Computed values

crystal & space group & system & method & remark & result & expt. \\
\hline
Cu₂CdSi₀.₆₂₅Ge₀.₃₇₅S₄ & Pmn2₁ & random alloy & DFT-HSE06 & - & computed band gap including spin-orbit coupling 2.04 eV; computed band gap bowing parameter 0.18 eV & - \\
RaMgSi & P4/nmm & - & DFT-HSE06 & - & computed band gap including spin-orbit coupling 0.00 eV & - \\
Ag1.25Cu0.75ZnSiS4 & Pc & random alloy & DFT-HSE06 & - & computed band gap including spin-orbit coupling 2.91 eV & - \\
Be8Ge8BiP15 & P1 & - & DFT-r2SCAN & - & computed band gap including spin-orbit coupling 0.76 eV & - \\
Al₄CuIr₃La₂ & P-4m2 & - & DFT-r2SCAN & - & computed band gap including spin-orbit coupling 0.00 eV & - \\
Pt₂Te & Cmcm & - & r2SCAN+rVV10 & - & computed band gap including spin-orbit coupling 0.00 eV & - \\
GeSe₁₋ₓTeₓ (x = 0.062) & Pnma & random alloy & DFT-HSE06 & - & computed band gap including spin-orbit coupling 1.28 eV & - \\
TlMnUS3 & Cmcm & - & DFT-r2SCAN & - & computed band gap including spin-orbit coupling 0.00 eV & - \\
SnCuLa₂ & P2₁/m & - & DFT-r2SCAN & - & computed band gap including spin-orbit coupling 0.00 eV & - \\
InₓGa₁₋ₓN (x = 0.117) & P6₃mc & random alloy & DFT-HSE06 & - & computed band gap including spin-orbit coupling 2.76 eV; computed band gap bowing parameter 1.45 eV & - \\
CoTeS & P3m1 & - & r2SCAN+rVV10 & - & computed band gap including spin-orbit coupling 0.00 eV & - \\
YPt3Al2 & P63/mmc & - & DFT-r2SCAN & - & computed band gap including spin-orbit coupling 0.00 eV & - \\
Au₅Sr₆As & Immm & - & DFT-HSE06 & - & computed band gap including spin-orbit coupling 0.00 eV & - \\
NiHf₄As & I422 & - & DFT-r2SCAN & - & computed band gap including spin-orbit coupling 0.00 eV & - \\
PtGe2 & P-1 & - & DFT-r2SCAN & - & computed band gap including spin-orbit coupling 0.00 eV & PtGe2 (Pnnm): band gap 0 eV (metallic, no gap) \\
Ho5Pt3 & P63/mcm & - & DFT-r2SCAN & 4f levels left out & computed band gap including spin-orbit coupling 0.00 eV & - \\
TiMnFe2Ir2Al2 & C2 & - & DFT-r2SCAN & - & computed band gap including spin-orbit coupling 0.00 eV & - \\
BiGa & P4/nmm & - & DFT-HSE06 & - & computed band gap including spin-orbit coupling 0.00 eV & - \\
TlSc23Se24S24 & P1 & - & DFT-HSE06 & - & computed band gap including spin-orbit coupling 1.34 eV & - \\
Sn₂Rh₄SrBa & P-6m2 & - & DFT-r2SCAN & - & computed band gap including spin-orbit coupling 0.00 eV & - \\
Sr2PdPt3As4 & P-4m2 & - & DFT-r2SCAN & - & computed band gap including spin-orbit coupling 0.00 eV & - \\
Al1.25Co0.75O3 & R-3c & random alloy & DFT-HSE06 & - & computed band gap including spin-orbit coupling 4.10 eV & - \\
Zn₁₂Cd₆Mg₁₁GeSe₃₀ & P1 & - & HSEsol & - & computed band gap including spin-orbit coupling 1.36 eV & - \\
InAuPtSc & F-43m & - & DFT-r2SCAN & - & computed band gap including spin-orbit coupling 0.00 eV & - \\
(InₓAl₁₋ₓ)₂O₃ (x = 0.375) & R-3c & random alloy & DFT-HSE06 & - & computed band gap including spin-orbit coupling 4.63 eV & - \\
W(Te₁₋ₓSₓ)₂ (x = 0.0665) & P6₃/mmc & random alloy & DFT-HSE06 & - & computed band gap including spin-orbit coupling 1.09 eV; computed E_g (direct) 1.40 eV; computed band gap bowing parameter 0.46 eV & - \\
Y₄.₅In₁.₅WO₁₂ & R-3 & random alloy & DFT-HSE06 & - & computed band gap including spin-orbit coupling 4.47 eV & - \\
Li3CuGa4S8 & P-4 & - & DFT-HSE06 & - & computed band gap including spin-orbit coupling 3.29 eV & - \\
PtIrBa₆ & R-3 & - & DFT-r2SCAN & - & computed band gap including spin-orbit coupling 0.00 eV & - \\
MgTe0.979O0.021 & P63mc & random alloy & DFT-HSE06 & - & computed band gap including spin-orbit coupling 2.48 eV & - \\
Ga₄HfSc & Immm & - & DFT-r2SCAN & - & computed band gap including spin-orbit coupling 0.00 eV & - \\
Pt₃PdCa₂As₄ & P-4m2 & - & DFT-HSE06 & - & computed band gap including spin-orbit coupling 0.00 eV & - \\